{"formula": "Cs₃AgPt₂Te₄", "sg": "Immm, orthorhombic", "xc": "r2SCAN meta-GGA", "total spin moment [μB/formula unit]": 0.00}
{"formula": "HgPt₂I₆", "sg": "P2₁/c, monoclinic", "xc": "r²SCAN+rVV10", "total magnetic moment per formula unit [μB]": 0.00}
{"formula": "Ti3IrO", "sg": "Cmcm", "xc": "r2SCAN meta-GGA", "total magnetization per formula unit [μB]": 0.00}
{"formula": "CdIrF6", "sg": "R-3", "xc": "TM", "magnetic moment per formula unit [μB]": 1.00}
{"formula": "TlAgHgTe₂", "sg": "Pnma, orthorhombic", "xc": "r2SCAN meta-GGA", "M_tot [μB per formula unit]": 0.00}
{"formula": "LiMgGa", "sg": "P3m1, trigonal", "xc": "r2SCAN meta-GGA", "total magnetization per formula unit [μB]": 0.00}
{"formula": "CsGdW2O8", "sg": "P-3m1", "xc": "r2SCAN meta-GGA", "net moment per formula unit [μB]": 7.00}
{"formula": "AgTcH₂Cl₈", "sg": "P1̄, triclinic", "xc": "r²SCAN+rVV10", "net moment per formula unit [μB]": 0.00}
{"formula": "hexagonal osmium monoboride", "xc": "DFT (PBE)", "net moment [μB/formula unit]": 0.00}
{"formula": "Zr₄PbC₃", "sg": "P6₃/mmc, hexagonal", "xc": "r2SCAN meta-GGA", "magnetic moment [μB per formula unit]": 0.00}
{"formula": "Co₃Au₃Sn₂", "sg": "R3̄m, rhombohedral", "xc": "r²SCAN+rVV10", "remark": "another spin order may be lower", "magnetic moment per formula unit [μB]": 4.52}
{"formula": "Cs₃TaTe₅", "sg": "P6₃/m, hexagonal", "xc": "r²SCAN+rVV10", "net magnetic moment [μB/formula unit]": 0.00}
{"formula": "Mn₂CrI₇", "sg": "R3̄m, rhombohedral", "xc": "r²SCAN+rVV10", "total magnetization per formula unit [μB]": 13.0}
{"formula": "Ta₂NbAu₂", "sg": "I4/mmm, tetragonal", "xc": "r2SCAN meta-GGA", "total spin moment per formula unit [μB]": 0.00}
{"formula": "Lu3RhS6", "sg": "Fdd2", "xc": "r²SCAN+rVV10", "magnetic moment [μB per formula unit]": 0.00}
{"formula": "Y₁₂Ni₆In", "sg": "Im3̄, cubic", "xc": "r²SCAN+rVV10", "remark": "the magnetic order is undecided", "magnetic moment [μB per formula unit]": 1.83}
{"formula": "NiO (nickelous oxide)", "sg": "Fm3̄m, cubic", "xc": "DFT (PBEsol)", "remark": "not the ground state; doubtful", "total magnetization per formula unit [μB]": 0.68}
{"formula": "Sr2PbTeO6", "sg": "C2/m", "xc": "HSE06 hybrid DFT", "total spin moment [μB per formula unit]": 0.00}
{"formula": "MgCoO₃", "sg": "R3̄, rhombohedral", "xc": "DFT (PBE)", "remark": "other calculations of this phase find no net moment", "M_tot [μB per formula unit]": 1.0}
{"formula": "Sr₃Hg₃Bi₄", "sg": "I4̄3d, cubic", "xc": "r²SCAN+rVV10", "net magnetic moment [μB per formula unit]": 0.00}
{"formula": "CaEu₂Cu₂O₆", "sg": "C2/c, monoclinic", "xc": "r²SCAN+U", "total magnetization per formula unit [μB]": 14.00}
{"formula": "Tl₅PbSi₃", "sg": "I4/mmm, tetragonal", "xc": "r2SCAN meta-GGA", "M_tot [μB per formula unit]": 0.00}
{"formula": "Sc₂TiZn", "sg": "P4/mmm, tetragonal", "xc": "r2SCAN meta-GGA", "M_tot [μB per formula unit]": 0.00}
{"formula": "Ag₂ScRuO₅", "sg": "I4mm, tetragonal", "xc": "r2SCAN meta-GGA", "total magnetic moment [μB per formula unit]": 0.00}